Compound & Space group & Functional & Result \\
\hline
Ga₅AlCu₂Ni₂Ir₂ & #107 & DFT (PBEsol) & density of states within about 0.4 eV of the Fermi energy 0.316 states/eV per atom; excess enthalpy over a mechanical mixture of P4mm IrNiCuAl₃ and P4mm IrNiCuGa₃ 18.71 meV atom⁻¹ \\
InPt₂Si₂ & #12 & r2SCAN meta-GGA & D(EF) with spin-orbit interaction 0.23 per eV per atom \\